DFT results

a model fitted to full electron-phonon transport (PBEsol, on bands fitted to HSE06's, with spin-orbit coupling) predicts that HgMg₂Te₃ [Cc, #9] has a best power factor with electrons, as a mean over directions, by a model fitted to full matrix elements of 5.5 μW/(cm K²).